tetragonal InMnAgCl6 (space group P4_2nm)
functional: r²SCAN+U
Curie–Weiss temperature: -12 K